crystal  symmetry  system  theory  lattice thermal conductivity along c at 300 K by the Boltzmann equation in HSE06 [W/(m K)]
trigonal ordered Hg₀.₅Cd₀.₅S  P3m1, No. 156  temperature: 300  hybrid DFT (HSE06)  2.57